Q: What does HSE06 with spin–orbit coupling give for In0.25Ga0.75As0.5625Sb0.4375/GaAs0.25Sb0.75 on InAs0.5625P0.4375(001)?
A: The electron barrier from the first layer into the second is 0.290 eV, the hole barrier from the first layer into the second is -0.120 eV, the computed first layer's gap is 0.394 eV and the computed second layer's gap is 0.565 eV.

Task: estimate the r²SCAN result for bismuth selenide in No. 11.
Answer: electron effective mass 0.20 electron masses
As measured, Bi2Se3 (trigonal, R-3m) has an electron mass of 0.15 m_e (density-of-states).

Task: estimate the r²SCAN result for Zr2B in No. 12.
Answer: mean Bader basin volume (Zr) 18.4 Å³ and mean Bader basin volume (B) 14.5 Å³

Task: estimate the r2SCAN+rVV10 result for La5Si5I3 in No. 12.
Answer: resistivity times mean free path along worst axis 353 ×10⁻¹⁶ Ω m²

Q: What does r²SCAN give for ordered Sn0.25Ge0.75S in No. 47 (at a pressure of 1.5 GPa)?
A: The density of states within about 0.2 eV of the Fermi level is 0.026 states/eV per atom.

Q: What does r²SCAN give for Hf4Ru5Sn in No. 123?
A: The reflectance (450 nm) is 48 %, the reflectance (550 nm) is 46 %, the reflectance (633 nm) is 50 % and the reflectance (650 nm) is 50 %.

Task: estimate the HSE result for CaFeTa2N4 in No. 63.
Answer: computed band gap 0.00 eV

Q: What does HSE give for AgAuSe in No. 12?
A: The computed band gap with spin-orbit coupling is 1.16 eV.